DFT results

BaIrSi2 (barium iridium silicide) [R-3m] by DFT (r2SCAN) => reflection dip wavelength λ_dip 430 nm, R_min at the reflectivity dip 27 %
W-Sn compound WSn2 [Fddd] by DFT (r2SCAN) => formation enthalpy 0.27 eV atom⁻¹
Rb4TeSe [P4/mmm] by r²SCAN with spin–orbit coupling => hole-band spin splitting 0.00 meV, VB spin-splitting coefficient α 0.00 eV Å, spin-orbit-induced spin splitting in the conduction band 0.00 meV, k-linear conduction-band spin-splitting coefficient 0.00 eV Å
C16H40As2N2Se6 [P-1] by r²SCAN+rVV10 => effective mass of holes at 8° to the a-axis 20 m_e
CrTi2Se6 (chromium titanium selenide) [C2/m] by r²SCAN+rVV10 => Cr 3d projected DOS at the Fermi level (states/eV per Cr atom) 0.21, Ti 3d projected DOS at the Fermi level (states/eV per Ti atom) 0.13, Se 4p projected DOS at the Fermi level (states/eV per Se atom) 0.25
LaIr2Ge2 [I4/mmm] by DFT (r2SCAN) => nearest-neighbour Ir–Ge distance 2.47 Å, nearest-neighbour La–Ge distance 3.26 Å
Mg(NH3)2I2 [C2/m] by r²SCAN+rVV10 => hole effective mass perpendicular to the bc plane 0.50 m_e, hole effective mass along the c axis 3.6 m_e, m*h,b 3.6 m_e
a-Ge36Te64 (at.%) by r²SCAN with HSE06's shift (remark: a learned potential made the glass; this method failed a lab check: Tauc gap, between like materials) => computed Eg (Tauc) 0.429 eV
Nb5V7O30 [P2] by r²SCAN+rVV10 => formation enthalpy -2.68 eV atom⁻¹
Cu-Ag compound Cu9Ag [Cmmm] by DFT (r2SCAN) => imaginary part of the interband dielectric function at 3 eV 6.5, imaginary part of the interband dielectric function at 5 eV 6.4
L10 NbIr, biaxial ε∥ = +0.8%, (110) plane by DFT (r2SCAN) => average DOS within approximately ±0.2 eV of the Fermi level 0.784 states/eV per atom, ⟨vF⟩ 6.393 10⁵ m/s, strain energy 1.938 meV/atom, average of the two in-plane principal stresses (tension taken as positive) 2.356 GPa
YScCS [P6_3mc] by DFT (r2SCAN) => V/N 17.3 Å³ per atom
Pb4ZnS4Se [R3m] by DFT (r2SCAN) => computed minimum direct band gap 1.506 eV
KLiBe2As2 (potassium lithium beryllium arsenide) [P-3m1] by DFT (r2SCAN) => me* (DOS) 2.4 m_e, effective density of states at the conduction band edge at room temperature 9.4e+19 cm^-3, energy separation between the two lowest conduction bands 0.70 eV, effective mass (holes) 0.53 m_e, hole density-of-states effective mass 1.5 m_e, effective DOS Nv (T = 300 K) 4.4e+19 cm^-3
Na2Ta4O11 [R-3c], (10-14) surface, ending in 2 O over Ta2O, from the bulk band edges by hybrid DFT (HSE06) => surface electron affinity (EA) 3.53 eV
CaMg3Ti4O12 [Im-3] by r²SCAN+U => computed Eg^dir 3.13 eV